First-principles data

1. AgVSe$_2$ [Pbcm, #57]: r²SCAN average volume of silver atoms by Bader partitioning 24.7 Å³, average volume of vanadium atoms by Bader partitioning 10.6 Å³, average volume of selenium atoms by Bader partitioning 24.7 Å³